Compound, Symmetry, Case, Theory, Remark, Result
Cs2Ag2PaTe4, C2/m, -, r²SCAN+rVV10, -, average QTAIM atomic volume of Cs 38.8 Å³; average QTAIM atomic volume of Ag 22.4 Å³; average QTAIM atomic volume of Pa 23.4 Å³; average QTAIM atomic volume of Te 43.1 Å³
AgCuZnGeTe4, I-4, -, r²SCAN+rVV10, -, R at λ = 450 nm 33 %; R at λ = 550 nm 30 %; R at λ = 633 nm 27 %; R at λ = 650 nm 27 %
fluorite-type calcium difluoride, -, "interstitial H diffusion, q = -1", HSE06, this method missed its lab check, ΔE_m for three-dimensional migration 0.59 eV
Rb3Sc2CrS6, C2/m, -, r²SCAN shifted to the HSE06 gap, -, absorption threshold for vertical transitions at α = 1 μm⁻¹ 2.82 eV; theoretical optical absorption onset relative to E_g 0.17 eV; absorption threshold for vertical transitions at α = 10 μm⁻¹ 2.92 eV; direct contribution to the absorption coefficient at 589 nm 0.00 per μm; maximum theoretical PV efficiency for a 0.5-micrometer-thick absorber (direct absorption only) 6.3 %
Ga7P5Sb2, R3m, -, PBEsol, -, "lowest ω_opt(Γ) (< 0 if imaginary) 31.21 cm-1; κ_l,avg (300 K) 19.22 W/(m K); κ_L perpendicular to c at room temperature 23.10 W/(m K); lattice contribution to the c-axis thermal conductivity at room temperature 11.47 W/(m K); average κ_L at room temperature (isotopically pure) 19.86 W/(m K)"
SrMgNiGa, R3m, "La substituting for Sr, 1 in 8", HSE06, -, density of states within about 0.4 eV of the Fermi energy 0.519 states/eV per atom
NaSrPbNbO6, F-43m, -, mBJ, -, m_e* 0.30 m_0
Rb2NaLiTe2, P-4m2, -, r²SCAN-L, -, atomic volume 34 A^3/atom